DFT results

LDA predicts that rhombohedral CaPSY (space group R3m) has a unit cell volume (hexagonal axes, 12 atoms) of 262.3 Å³. LDA predicts that Ga (space group Cmce) has a unit cell volume of 149.4 Å³, a number of atoms in the cell of 8 and a volume per atom of 18.67 Å³.